{"formula": "wurtzite-derived Zn2PN3", "case": "valence-band holes", "xc": "r2SCAN with spin–orbit coupling", "maximum S²σ/τ at room temperature for abs(S) ≥ 100 μV/K [×10¹⁰ W/(m K² s)]": 21}
{"formula": "TlH2PO3 (thallium dihydrogen phosphite)", "sg": "Pna21", "case": "conduction-band electrons", "xc": "HSE06 with spin–orbit coupling", "highest power factor normalised by the relaxation time at room temperature [×10¹⁰ W/(m K² s)]": 4.3, "highest power factor normalised by the relaxation time at 600 K [×10¹⁰ W/(m K² s)]": 12, "highest power factor normalised by the relaxation time at 900 K [×10¹⁰ W/(m K² s)]": 19}
{"formula": "rock-salt lanthanum arsenide", "case": "conduction-band electrons", "xc": "r2SCAN with spin–orbit coupling", "remark": "The undoped crystal's own electrons and holes change the coefficient by 10 μV/K or more up to 10¹⁹ per cm³ at 300 K, up to 10²⁰ at 600 K and up to 10²⁰ at 900 K, and the second set's often at heavier doping and lower temperature too. Those values hang on the overlap, and on giving electrons and holes the same relaxation time. r2SCAN can close a real gap. HSE06 gives these bands no gap", "highest power factor normalised by the relaxation time at room temperature [×10¹⁰ W/(m K² s)]": 6.8, "highest power factor normalised by the relaxation time at 600 K [×10¹⁰ W/(m K² s)]": 20, "highest power factor normalised by the relaxation time at 900 K [×10¹⁰ W/(m K² s)]": 36}
{"formula": "MgHfPt2Sb2 (magnesium hafnium platinum antimonide)", "sg": "I-42d", "case": "conduction-band electrons", "xc": "HSE06 with spin–orbit coupling", "highest power factor normalised by the relaxation time at room temperature [×10¹⁰ W/(m K² s)]": 1.5, "highest power factor normalised by the relaxation time at 600 K [×10¹⁰ W/(m K² s)]": 7.4, "highest power factor normalised by the relaxation time at 900 K [×10¹⁰ W/(m K² s)]": 19}
{"formula": "BaCaTa2O7", "sg": "Immm", "case": "electrons", "xc": "r2SCAN with spin–orbit coupling", "maximum S²σ/τ at room temperature for abs(S) ≥ 100 μV/K [×10¹⁰ W/(m K² s)]": 7.4}
{"formula": "CaSnSiO5", "sg": "C2/c", "case": "electrons", "xc": "r2SCAN with spin–orbit coupling", "highest power factor normalised by the relaxation time at room temperature [×10¹⁰ W/(m K² s)]": 2.7, "highest power factor normalised by the relaxation time at 600 K [×10¹⁰ W/(m K² s)]": 7.5, "highest power factor normalised by the relaxation time at 900 K [×10¹⁰ W/(m K² s)]": 13}
{"formula": "LiLaO2 (lithium lanthanum oxide)", "sg": "P21/c", "case": "conduction-band electrons", "xc": "HSE06 with spin–orbit coupling", "highest power factor normalised by the relaxation time at room temperature [×10¹⁰ W/(m K² s)]": 8.9, "highest power factor normalised by the relaxation time at 600 K [×10¹⁰ W/(m K² s)]": 24, "highest power factor normalised by the relaxation time at 900 K [×10¹⁰ W/(m K² s)]": 38}
{"formula": "La3BiO7 (lanthanum bismuth oxide)", "sg": "Cmcm", "case": "conduction-band electrons", "xc": "r2SCAN with spin–orbit coupling", "highest power factor normalised by the relaxation time at room temperature [×10¹⁰ W/(m K² s)]": 3.6, "highest power factor normalised by the relaxation time at 600 K [×10¹⁰ W/(m K² s)]": 9.2, "highest power factor normalised by the relaxation time at 900 K [×10¹⁰ W/(m K² s)]": 15}
{"formula": "In3AsSe3", "sg": "Pmn21", "case": "electrons", "xc": "HSE06 with spin–orbit coupling", "highest power factor normalised by the relaxation time at room temperature [×10¹⁰ W/(m K² s)]": 1.4, "highest power factor normalised by the relaxation time at 600 K [×10¹⁰ W/(m K² s)]": 3.7, "highest power factor normalised by the relaxation time at 900 K [×10¹⁰ W/(m K² s)]": 6.5}
{"formula": "monoclinic germanium arsenide", "sg": "C2/m", "case": "valence-band holes", "xc": "HSE06 with spin–orbit coupling", "highest power factor normalised by the relaxation time at room temperature [×10¹⁰ W/(m K² s)]": 8.9, "highest power factor normalised by the relaxation time at 600 K [×10¹⁰ W/(m K² s)]": 18, "highest power factor normalised by the relaxation time at 900 K [×10¹⁰ W/(m K² s)]": 25}
{"formula": "AgCN4H4", "sg": "P-1", "case": "conduction-band electrons", "xc": "r2SCAN with spin–orbit coupling", "maximum S²σ/τ at room temperature for abs(S) ≥ 100 μV/K [×10¹⁰ W/(m K² s)]": 9.7}
{"formula": "TbAgSe2 (terbium silver selenide)", "sg": "I41md", "case": "valence-band holes", "xc": "r2SCAN with spin–orbit coupling", "remark": "The undoped crystal's own electrons and holes change the coefficient by 10 μV/K or more up to 10¹⁸ per cm³ at 900 K, and the second set's often at heavier doping and lower temperature too. Those values hang on the gap, and on giving electrons and holes the same relaxation time. r2SCAN usually makes a gap too narrow. In the DFT code and without spin-orbit coupling, HSE06 gives these bands a gap of 1.43 eV", "highest power factor normalised by the relaxation time at room temperature [×10¹⁰ W/(m K² s)]": 18, "highest power factor normalised by the relaxation time at 600 K [×10¹⁰ W/(m K² s)]": 37, "highest power factor normalised by the relaxation time at 900 K [×10¹⁰ W/(m K² s)]": 54}
{"formula": "Ba4BiSbO", "sg": "I4mm", "case": "conduction-band electrons", "xc": "r2SCAN with spin–orbit coupling", "remark": "The undoped crystal's own electrons and holes change the coefficient by 10 μV/K or more up to 10¹⁸ per cm³ at 900 K, and the second set's often at heavier doping and lower temperature too. Those values hang on the gap, and on giving electrons and holes the same relaxation time. r2SCAN usually makes a gap too narrow. HSE06 gives these bands a gap of 0.70 eV", "highest power factor normalised by the relaxation time at room temperature [×10¹⁰ W/(m K² s)]": 4.7}
{"formula": "double perovskite NaBa2IO6", "case": "valence-band holes", "xc": "r2SCAN with spin–orbit coupling", "highest power factor normalised by the relaxation time at room temperature [×10¹⁰ W/(m K² s)]": 32, "highest power factor normalised by the relaxation time at 600 K [×10¹⁰ W/(m K² s)]": 46, "highest power factor normalised by the relaxation time at 900 K [×10¹⁰ W/(m K² s)]": 48}
{"formula": "BaScSe2F", "sg": "P4/mmm", "case": "holes", "xc": "r2SCAN with spin–orbit coupling", "maximum S²σ/τ at room temperature for abs(S) ≥ 100 μV/K [×10¹⁰ W/(m K² s)]": 3.8, "maximum S²σ/τ at 600 K for abs(S) ≥ 100 μV/K [×10¹⁰ W/(m K² s)]": 23}
{"formula": "Pb6S5 (lead sulfide)", "sg": "C2/m", "case": "valence-band holes", "xc": "HSE06 with spin–orbit coupling", "highest power factor normalised by the relaxation time at room temperature [×10¹⁰ W/(m K² s)]": 8.5, "highest power factor normalised by the relaxation time at 600 K [×10¹⁰ W/(m K² s)]": 19, "highest power factor normalised by the relaxation time at 900 K [×10¹⁰ W/(m K² s)]": 20}
{"formula": "MgZnSe2", "sg": "Pmn21", "case": "holes", "xc": "r2SCAN with spin–orbit coupling", "highest power factor normalised by the relaxation time at room temperature [×10¹⁰ W/(m K² s)]": 8.9, "highest power factor normalised by the relaxation time at 600 K [×10¹⁰ W/(m K² s)]": 23, "highest power factor normalised by the relaxation time at 900 K [×10¹⁰ W/(m K² s)]": 43}
{"formula": "monoclinic sodium dodecahydrododecaborate", "case": "conduction-band electrons", "xc": "HSE06 with spin–orbit coupling", "highest power factor normalised by the relaxation time at room temperature [×10¹⁰ W/(m K² s)]": 3.1, "highest power factor normalised by the relaxation time at 600 K [×10¹⁰ W/(m K² s)]": 8.5, "highest power factor normalised by the relaxation time at 900 K [×10¹⁰ W/(m K² s)]": 15}
{"formula": "BaZnCr2O8 (barium zinc chromium oxide)", "sg": "R-3", "case": "valence-band holes", "xc": "r2SCAN with spin–orbit coupling", "highest power factor normalised by the relaxation time at room temperature [×10¹⁰ W/(m K² s)]": 21, "highest power factor normalised by the relaxation time at 600 K [×10¹⁰ W/(m K² s)]": 24, "highest power factor normalised by the relaxation time at 900 K [×10¹⁰ W/(m K² s)]": 23}
{"formula": "Tl4GeS4", "sg": "Cc", "case": "conduction-band electrons", "xc": "r2SCAN with spin–orbit coupling", "highest power factor normalised by the relaxation time at room temperature [×10¹⁰ W/(m K² s)]": 11, "highest power factor normalised by the relaxation time at 600 K [×10¹⁰ W/(m K² s)]": 22, "highest power factor normalised by the relaxation time at 900 K [×10¹⁰ W/(m K² s)]": 26}
{"formula": "HfGe2O6", "sg": "C2/c", "case": "valence-band holes", "xc": "HSE06 with spin–orbit coupling", "highest power factor normalised by the relaxation time at room temperature [×10¹⁰ W/(m K² s)]": 11, "highest power factor normalised by the relaxation time at 600 K [×10¹⁰ W/(m K² s)]": 16, "highest power factor normalised by the relaxation time at 900 K [×10¹⁰ W/(m K² s)]": 17}
{"formula": "Ag2Sc2TiS6 (silver scandium titanium sulfide)", "sg": "P-31m", "case": "valence-band holes", "xc": "r2SCAN with spin–orbit coupling", "remark": "The undoped crystal's own electrons and holes change the coefficient by 10 μV/K or more up to 10¹⁸ per cm³ at 600 K and up to 10¹⁹ at 900 K, and the second set's often at heavier doping and lower temperature too. Those values hang on the gap, and on giving electrons and holes the same relaxation time. r2SCAN usually makes a gap too narrow. HSE06 gives these bands a gap of 1.23 eV", "highest power factor normalised by the relaxation time at room temperature [×10¹⁰ W/(m K² s)]": 29, "highest power factor normalised by the relaxation time at 600 K [×10¹⁰ W/(m K² s)]": 62, "highest power factor normalised by the relaxation time at 900 K [×10¹⁰ W/(m K² s)]": 88}
{"formula": "Mg2CdZn2Se5 (magnesium cadmium zinc selenide)", "sg": "Imm2", "case": "valence-band holes", "xc": "r2SCAN with spin–orbit coupling", "highest power factor normalised by the relaxation time at room temperature [×10¹⁰ W/(m K² s)]": 6.1, "highest power factor normalised by the relaxation time at 600 K [×10¹⁰ W/(m K² s)]": 12, "highest power factor normalised by the relaxation time at 900 K [×10¹⁰ W/(m K² s)]": 24}
{"formula": "UTiNb2O10 (uranium titanium niobium oxide)", "sg": "Fddd", "case": "conduction-band electrons", "xc": "HSE06 with spin–orbit coupling", "remark": "The electrons are so heavy that they may hop rather than move in bands, which the calculation assumes", "highest power factor normalised by the relaxation time at room temperature [×10¹⁰ W/(m K² s)]": 2.6, "highest power factor normalised by the relaxation time at 600 K [×10¹⁰ W/(m K² s)]": 1.7, "highest power factor normalised by the relaxation time at 900 K [×10¹⁰ W/(m K² s)]": 1.2}